Computed values

Cu2CdGeTe4 (I-42m) by r2SCAN+rVV10 → magnetic moment 0.00 μB per formula unit
YCu₆O₈ (Fm-3m) by r²SCAN → total spin moment 0.93 μB per formula unit
GdTiO3 (Pnma) by r2SCAN+U → total spin moment 6.0 μB/formula unit
CsGdSiS4 (P212121) by r²SCAN (remark: the magnetic order is undecided) → total spin moment 0.00 μB/formula unit
CaMn₃GaAl₇Te₁₆ (P1) by HSE06 → magnetic moment 0.00 μB/formula unit
Ta₂CTe₂ (P-3m1) by r2SCAN+rVV10 → total magnetic moment per formula unit 0.00 μB
La₃ZnN (Pnma) by r²SCAN → magnetic moment 0.00 μB/formula unit
ZnSi₂O₅ (Cmme) by r²SCAN → magnetic moment 0.00 μB/formula unit
Sn₅Se₇ (C2/m) by r2SCAN+rVV10 → total spin moment 0.00 μB per formula unit
SrMg₃Hg (P4/nmm) by GGA-PBEsol → net moment per formula unit 0.00 μB
Cu₃Ag₄ (I4/mmm) by r²SCAN → net magnetic moment 0.00 μB/formula unit
RaSiO₃ (P6₃/mmc) by r²SCAN → magnetic moment 0.00 μB/formula unit
Y₅Ir₄Si₁₀ (P4/mbm) by r²SCAN → net moment 0.00 μB/formula unit
LiNd₂RuO₆ (P2₁/c) by r²SCAN (remark: 4f moments left out) → total magnetic moment 0.00 μB per formula unit
ZnMnS₂ (Pna2₁) by HSE06 → total magnetic moment per formula unit 0.00 μB
CoRu₂Ag (P4/mmm) by LDA (remark: doubtful; another spin order may be lower) → total spin moment 0.67 μB/formula unit
Sc₂CoIn (Fm-3m) by r²SCAN → total magnetic moment 0.00 μB per formula unit
Fe₇NiB₄ (Amm2) by GGA-PBE (remark: another spin order may be lower) → magnetic moment 13.30 μB/formula unit
Mn₄IrPt₃Sn₄ (P-43m) by GGA-PBEsol (remark: another spin order may be lower) → total spin moment per formula unit 13.88 μB
β-Li₂BeSiO₄ by r2SCAN+rVV10 → net moment per formula unit 0.00 μB
Be2GeO4 (I-42d) by HSE06 → total magnetic moment 0.00 μB per formula unit
BaMnO2 (Ima2) by r²SCAN → total magnetic moment per formula unit 0.00 μB
W₃CrSi₂C₆ (P3m1) by GGA-PBEsol (remark: another spin order may be lower) → magnetic moment 1.57 μB/formula unit
K₂Mo₂O₇ (P2₁/c) by r2SCAN+rVV10 → magnetic moment per formula unit 0.00 μB
BaCoCu₂O₄ (P4/mmm) by HSE06 (remark: doubtful: the cells may be in different spin or electronic states, so their differences needn't come from the stated change; another spin order may be lower) → total moment μ_tot 3.01 μB per formula unit
CuAl2-type CrSb₂ by GGA-PBE → magnetic moment 2.05 μB per formula unit
CaMg₄Sn₂Ge (P4/mmm) by r²SCAN → magnetic moment 0.00 μB per formula unit
Y3HoN4 (Pm-3m) by HSEsol (remark: other calculations of this phase find no net moment) → magnetic moment 4.0 μB/formula unit
NbMo2Au2 (I4/mmm) by vdW-DF-cx → total spin moment per formula unit 0.00 μB
TiCo₂Al (P4/mmm) by LDA → net moment 0.06 μB/formula unit
ZrFe₄Al₈ (I4/mmm) by r²SCAN → total magnetic moment 6.36 μB/formula unit
NiS6F2 (C2/m) by HSE06 (remark: not the ground state) → total spin moment 2.00 μB per formula unit